DFT (PBEsol) gives ScIn2AlN4 in P3m1 a unit cell volume of 111.2 Å³ and a number of formula units Z of 1.
DFT-LDA gives krypton in No. 229 a unit cell volume (2 atoms) of 77.23 Å³.
DFT (r2SCAN) predicts that CaRu2O6 in No. 162 has a unit cell volume of 113.9 Å³ and a number of formula units Z of 1.
DFT-LDA predicts that elemental silicon-II has a unit cell volume (4 atoms) of 59.51 Å³ and a volume per atom of 14.88 Å³.
optPBE-vdW gives VW in No. 129 a unit cell volume of 59.30 Å³ and a number of formula units Z of 2.
optB88-vdW gives zinc(II) chloride in No. 166 a unit cell volume (hexagonal axes) of 193.1 Å³ and a number of formula units Z of 3.
r²SCAN+D3(BJ) gives PtAsO2F6 in No. 65 a unit cell volume (20 atoms) of 258.8 Å³ and a volume per atom of 12.94 Å³.
r²SCAN+rVV10 predicts that Ga2BiP in No. 122 has a unit cell volume of 399.8 Å³, a number of atoms in the cell of 16 and a volume per atom of 24.99 Å³.
MACE-MPA-0 (machine-learned potential) predicts that ordered Hf0.25Zr0.25Ti0.5O2 in No. 38 has a unit cell volume (24 atoms) of 261.6 Å³ and a volume per atom of 10.90 Å³.
rev-vdW-DF2 gives VReS2Te2 in No. 187 a unit cell volume (6 atoms) of 127.9 Å³.
r²SCAN+U gives LaNiPoO6 in No. 5 a unit cell volume (18 atoms) of 249.7 Å³ and a volume per atom of 13.87 Å³.
r²SCAN+D3(BJ)-ATM gives BaTaNO2 in No. 99 a unit cell volume of 70.61 Å³ and a number of atoms in the cell of 5.
DFT (r2SCAN) predicts that RbO4Br in No. 62 has a unit cell volume of 434.1 Å³ and a number of atoms in the cell of 24.
r²SCAN+rVV10 gives Tl2SnS3 in No. 62 a unit cell volume (24 atoms) of 667.2 Å³ and a volume per atom of 27.80 Å³.
r²SCAN+rVV10 gives Hf2PNSe in R-3m a unit cell volume (hexagonal axes, 30 atoms) of 544.2 Å³ and a volume per atom of 18.14 Å³.
DFT (PBEsol) gives Mg2Cd3S3Se2 in Imm2 a unit cell volume of 502.4 Å³, a number of atoms in the cell of 20 and a volume per atom of 25.12 Å³.